Calculated properties

crystal	symmetry	theory	remark	elastic Debye temperature [K]
TaMoPt2Al4	Pmmm	PBEsol	-	331.2
K2MnSe2	Ibam	r2SCAN	not the ground state	190.1
RbKMgCl4	I4mm	PBEsol	-	231.5
SrCa2P2	P-3m1	PBEsol	-	322.2
BeMg3SeS3	Cm	PBEsol	-	351.6
CsLiCdO2	P3m1	PBEsol	-	275.8
Ca2LaPt2PdGe3	Amm2	PBEsol	-	263.4
iridium diboride (IrB2)	Pmmn	PBEsol	-	458.7
B2CSe	I-42d	PBEsol	-	946.8
LaAl4AgS8	R3m	PBEsol	-	385.1
ordered Cs0.5K0.5TaO3	Fm-3m	SevenNet-0 (machine-learned potential)	-	539.9
Ba2SrBr6	P-62m	vdW-DF3-opt2	-	187.7
Sc2Zr2Si3GeAs4	Fmm2	PET-MAD-S 1.6 (machine-learned potential)	-	310.1
K2HfF4BrCl	Cm	PBEsol	-	183.2
CdNbVO6	Amm2	SG4	-	239.9
Ag2CdCl4	C2/m	PBEsol	-	160.9
RbNa2TeH	P4/mmm	PBEsol	-	216.2
Sr2CaTe3	P-3m1	LDA	-	228.3
MgMnCoPt	F-43m	PBEsol	-	363.7
RuPt5	C2/m	PBEsol	-	311.3
YAgSn2S4	P2/m	LDA	-	277.5
InAlBAs3	P3m1	LDA	-	336.9
LiBeP	P63/mmc	PBEsol	-	676.0
TaPtGe	P21/m	PBEsol	-	291.8